Simulation summary

When MgSiF6 (Fm-3m) is calculated with r2SCAN, the Mg-site Vzz is 0.00 ×10²¹ V/m², the Si-site Vzz is 0.00 ×10²¹ V/m², the F-site Vzz is 14.6 ×10²¹ V/m² and the EFG asymmetry parameter η at the F site is 0.00.